DFT-r2SCAN predicts that Sr2Pd4AuGa3 (space group P-4m2) has a states at the Fermi level per eV per atom of its element (Sr 4d) of 0.40, a states at the Fermi level per eV per atom of its element (Pd 4d) of 0.25, a states at the Fermi level per eV per atom of its element (Au 5d) of 0.11, a states at the Fermi level per eV per atom of its element (Ga 4s) of 0.071 and a states at the Fermi level per eV per atom of its element (Ga 4p) of 0.64.
DFT-r2SCAN gives La3Au4Si2 (space group C2/m) a states at the Fermi level per eV per atom of its element (La 5d) of 0.49, a states at the Fermi level per eV per atom of its element (La 4f) of 0.063, a states at the Fermi level per eV per atom of its element (Au 5d) of 0.037 and a states at the Fermi level per eV per atom of its element (Si 3p) of 0.19.
DFT-r2SCAN gives ordered Mg1.5Zn0.5In (space group Ibam) a states at the Fermi level per eV per atom of its element (Zn 3d) of 0.009, a states at the Fermi level per eV per atom of its element (In 5s) of 0.052 and a states at the Fermi level per eV per atom of its element (In 5p) of 0.63.
r2SCAN+rVV10 predicts that NiV2Se4S2 (space group C2/m) has a states at the Fermi level per eV per atom of its element (Ni 3d) of 0.28, a states at the Fermi level per eV per atom of its element (V 3d) of 0.52, a states at the Fermi level per eV per atom of its element (Se 4p) of 0.14 and a states at the Fermi level per eV per atom of its element (S 3p) of 0.11.
DFT-r2SCAN predicts that MgTiPt4Zn2 (space group P4/mmm) has a states at the Fermi level per eV per atom of its element (Ti 3d) of 0.92, a states at the Fermi level per eV per atom of its element (Pt 5d) of 0.19 and a states at the Fermi level per eV per atom of its element (Zn 3d) of 0.005.
DFT-r2SCAN gives CaAu2AlSi (space group I-4m2) a states at the Fermi level per eV per atom of its element (Ca 3d) of 0.34, a states at the Fermi level per eV per atom of its element (Au 5d) of 0.097, a states at the Fermi level per eV per atom of its element (Al 3p) of 0.35 and a states at the Fermi level per eV per atom of its element (Si 3p) of 0.45.
DFT-r2SCAN gives AgGa3Sn (space group P21/m) a states at the Fermi level per eV per atom of its element (Ag 4d) of 0.071, a states at the Fermi level per eV per atom of its element (Ga 4s) of 0.074, a states at the Fermi level per eV per atom of its element (Ga 4p) of 0.35, a states at the Fermi level per eV per atom of its element (Sn 5s) of 0.086 and a states at the Fermi level per eV per atom of its element (Sn 5p) of 0.46.
DFT-r2SCAN predicts that SrMg3Zn (space group P21/m) has a states at the Fermi level per eV per atom of its element (Sr 4d) of 0.78 and a states at the Fermi level per eV per atom of its element (Zn 3d) of 0.005.
DFT-r2SCAN gives YNiSn3 (space group I4mm) a states at the Fermi level per eV per atom of its element (Y 4d) of 0.54, a states at the Fermi level per eV per atom of its element (Ni 3d) of 0.33, a states at the Fermi level per eV per atom of its element (Sn 5s) of 0.078 and a states at the Fermi level per eV per atom of its element (Sn 5p) of 0.24.
DFT-r2SCAN predicts that ZrS (zirconium monosulfide) (space group P63/mmc) has a states at the Fermi level per eV per atom of its element (Zr 4d) of 0.74 and a states at the Fermi level per eV per atom of its element (S 3p) of 0.048.
r2SCAN+rVV10 predicts that Sr2InN (space group P21/m) has a states at the Fermi level per eV per atom of its element (Sr 4d) of 0.096, a states at the Fermi level per eV per atom of its element (In 5s) of 0.085, a states at the Fermi level per eV per atom of its element (In 5p) of 0.64 and a states at the Fermi level per eV per atom of its element (N 2p) of 0.070.
DFT-r2SCAN gives ZrP2 (zirconium diphosphide) (space group I4/mcm) a states at the Fermi level per eV per atom of its element (Zr 4d) of 0.23 and a states at the Fermi level per eV per atom of its element (P 3p) of 0.087.
DFT-r2SCAN gives Mg6Rh2Ag (space group P-3m1) a states at the Fermi level per eV per atom of its element (Rh 4d) of 0.69 and a states at the Fermi level per eV per atom of its element (Ag 4d) of 0.050.
DFT-r2SCAN predicts that Zr6In2C (space group P4/mmm) has a states at the Fermi level per eV per atom of its element (Zr 4d) of 0.97, a states at the Fermi level per eV per atom of its element (In 5s) of 0.011, a states at the Fermi level per eV per atom of its element (In 5p) of 0.16 and a states at the Fermi level per eV per atom of its element (C 2p) of 0.13.
r2SCAN+rVV10 gives LaAg2Sb2 (space group Cmcm) a states at the Fermi level per eV per atom of its element (La 5d) of 0.37, a states at the Fermi level per eV per atom of its element (La 4f) of 0.073, a states at the Fermi level per eV per atom of its element (Ag 4d) of 0.038, a states at the Fermi level per eV per atom of its element (Sb 5s) of 0.028 and a states at the Fermi level per eV per atom of its element (Sb 5p) of 0.31.
DFT-r2SCAN predicts that FeCo2 (space group P4/mmm) has a states at the Fermi level per eV per atom of its element (Fe 3d) of 0.37 and a states at the Fermi level per eV per atom of its element (Co 3d) of 0.74.
DFT-r2SCAN predicts that MgNi2Al (space group Fm-3m) has a states at the Fermi level per eV per atom of its element (Ni 3d) of 0.67 and a states at the Fermi level per eV per atom of its element (Al 3p) of 0.45.
DFT-r2SCAN gives CoNi2 (space group C2/c) a states at the Fermi level per eV per atom of its element (Co 3d) of 0.80 and a states at the Fermi level per eV per atom of its element (Ni 3d) of 0.77.
DFT-r2SCAN predicts that Ca2AlGe (space group Amm2) has a states at the Fermi level per eV per atom of its element (Ca 3d) of 0.25, a states at the Fermi level per eV per atom of its element (Al 3p) of 0.37, a states at the Fermi level per eV per atom of its element (Ge 4s) of 0.002 and a states at the Fermi level per eV per atom of its element (Ge 4p) of 0.18.
DFT-r2SCAN gives Ni3Se4 (trinickel tetraselenide) (space group P-1) a states at the Fermi level per eV per atom of its element (Ni 3d) of 0.38 and a states at the Fermi level per eV per atom of its element (Se 4p) of 0.32.
DFT-r2SCAN predicts that LuSn2 (space group Cmcm) has a states at the Fermi level per eV per atom of its element (Lu 5d) of 0.48, a states at the Fermi level per eV per atom of its element (Lu 4f) of 0.002, a states at the Fermi level per eV per atom of its element (Sn 5s) of 0.039 and a states at the Fermi level per eV per atom of its element (Sn 5p) of 0.26.
DFT-r2SCAN gives YPdZn2 (space group Cmcm) a states at the Fermi level per eV per atom of its element (Y 4d) of 0.98, a states at the Fermi level per eV per atom of its element (Pd 4d) of 0.15 and a states at the Fermi level per eV per atom of its element (Zn 3d) of 0.010.
DFT-r2SCAN predicts that Pd7SnBi2As2 (space group I4/mmm) has a states at the Fermi level per eV per atom of its element (Pd 4d) of 0.18, a states at the Fermi level per eV per atom of its element (Sn 5s) of 0.027, a states at the Fermi level per eV per atom of its element (Sn 5p) of 0.24, a states at the Fermi level per eV per atom of its element (Bi 6s) of 0.031, a states at the Fermi level per eV per atom of its element (Bi 6p) of 0.43 and a states at the Fermi level per eV per atom of its element (As 4s) of 0.014.
DFT-r2SCAN predicts that Zr3N2 (space group R-3c) has a states at the Fermi level per eV per atom of its element (Zr 4d) of 0.51 and a states at the Fermi level per eV per atom of its element (N 2p) of 0.084.